Computed values

r2SCAN gives Zr₅Ni₂ in P6₃/mmc a volume of the conventional unit cell of 543.2 Å³ and a number of atoms in the cell of 28.